Compound; Space group; Functional; Remark; Result
Mg2W3O8; P63mc; r²SCAN+U; -; "lattice thermal conductivity along the a axis at 300 K from the Boltzmann transport equation with r2SCAN+U 24.11 W/m-K; b-axis lattice thermal conductivity κ_l at T = 300 K from Boltzmann transport theory at the r²SCAN+U level 24.11 W/m-K; κ_L along c at 300 K (r2SCAN+U, phonon BTE) 11.60 W/m-K; maximum directional κ_L at 300 K from the r2SCAN+U phonon Boltzmann transport equation 24.11 W/m-K; thermal-conductivity-weighted median phonon mean free path Λ_50 at 300 K (Boltzmann transport, r2SCAN with Hubbard U) 99.7 nm; average lattice thermal conductivity of the isotopically pure crystal at 300 K (BTE, r2SCAN+U) 20.30 W/m-K"
Dy2NiReO6; P21/c; r²SCAN+U; without scattering by spins; "lattice thermal conductivity along the a axis at 300 K from the Boltzmann transport equation with r2SCAN+U 3.79 W/m-K; b-axis lattice thermal conductivity κ_l at T = 300 K from Boltzmann transport theory at the r²SCAN+U level 4.49 W/m-K; κ_L along c at 300 K (r2SCAN+U, phonon BTE) 3.70 W/m-K; maximum directional κ_L at 300 K from the r2SCAN+U phonon Boltzmann transport equation 4.49 W/m-K; average lattice thermal conductivity of the isotopically pure crystal at 300 K (BTE, r2SCAN+U) 4.01 W/m-K"
V2SiO4; Fd-3m, cubic; r²SCAN+U; without scattering by spins; "lattice thermal conductivity along the a axis at 300 K from the Boltzmann transport equation with r2SCAN+U 39.59 W/m-K; b-axis lattice thermal conductivity κ_l at T = 300 K from Boltzmann transport theory at the r²SCAN+U level 39.59 W/m-K; κ_L along c at 300 K (r2SCAN+U, phonon BTE) 39.59 W/m-K; maximum directional κ_L at 300 K from the r2SCAN+U phonon Boltzmann transport equation 39.59 W/m-K; average lattice thermal conductivity of the isotopically pure crystal at 300 K (BTE, r2SCAN+U) 39.70 W/m-K"